Simulation summary

GGA-PBE gives Ni2Hf3Ta2O13 (C2/m) a calculated density of 7.63 g/cc, a formation energy with respect to competing phases of 134 meV per atom and a cohesion energy of 6.87 eV atom⁻¹. r²SCAN predicts that Mg2YLi (No. 225) has a calculated density of 2.45 g/cc, a cohesion energy of 2.26 eV atom⁻¹ and a DOS at E_F of 0.64 per eV per atom. r²SCAN+U gives Li4Co5O9 (C2/m) a calculated density of 5.19 g/cc, a formation energy with respect to competing phases of 52 meV per atom and a DOS at E_F of 0.08 per eV per atom. r²SCAN+rVV10 gives Co(NH2)2 (Ibam) a calculated density of 2.51 g/cc, a formation energy with respect to competing phases of 103 meV per atom and a cohesion energy of 3.60 eV atom⁻¹.